DFT results

Within r2SCAN, ZrAuIn [P-62m] is found to have a formation enthalpy of -0.50 eV/atom. Within r2SCAN+rVV10, La6SiP2Te3 [C2/m] is found to have a N(E_F) with SOC of 0.39 per eV per atom.